## VSnSb (Fmmm)
r²SCAN results
elastic constant (C11): 127 GPa
elastic constant (C12): 45.7 GPa
elastic constant (C13): 33.9 GPa
elastic constant (C22): 187 GPa
elastic constant (C23): 40.2 GPa
elastic constant (C33): 169 GPa

## AuNb14Ta (P4/mmm, No. 123)
r²SCAN results
elastic constant (C11): 276 GPa
elastic constant (C12): 135 GPa
elastic constant (C13): 135 GPa
elastic constant (C33): 278 GPa
elastic constant (C44): 48.3 GPa
elastic constant (C66): 49.7 GPa